crystal; symmetry; theory; average volume per atom [Å3/atom]
CaCoC2; Amm2; r2SCAN meta-GGA; 13